Simulation summary

Within HSEsol+SOC, tetragonal BaRaTe6 [P-4] is found to have a calculated band gap of 1.09 eV.
Ca2B2SiO7 [P-421m] (+2% uniaxial strain along [100]) was studied in DFT-LDA, where its calculated band gap equals 5.68 eV.
hexagonal HfCu2 [P6/mmm] (ε_biax = +2.25% in the (0001) plane) was studied in HSE, where its calculated band gap equals 0.00 eV.
C2H5ClN6PbS [P21/c] was studied in HSE, where its calculated band gap equals 4.13 eV.
Within HSE, monoclinic Ba6PS2I3 [C2/m] is found to have a calculated band gap of 0.00 eV.
In the lab, Cd0.4Zn0.6Te (alloy, zinc blende, F-43m) shows an optical gap of 1.7 eV (film, direct; thermally evaporated, annealed at 400 C in Ar, UV-VIS-NIR spectroscopy). Cd2Zn3Te5 [I-4m2] was studied in r2SCAN+rVV10, where its calculated band gap equals 1.38 eV.
Within r²SCAN, orthorhombic Ce3Pd5Si [Imma] is found to have a calculated band gap of 0.00 eV.
CdHgS2 [P3m1] (+2.4% biaxial strain in the (0001) plane) was studied in LDA (VWN), where its calculated band gap equals 0.00 eV.